[rVV10+U] cesium hexabromouranate(IV) (Fm-3m): magnetic moment per formula unit = 2.00 μB
[r2SCAN+U] Sr3NiO4 (Pmmn): magnetic moment per formula unit = 0.00 μB
[r2SCAN] cesium chromate (C2/m): magnetic moment per formula unit = 0.00 μB
[r2SCAN] CrVO2F4 (P3_1) (remark: another spin order may be lower): magnetic moment per formula unit = 3.00 μB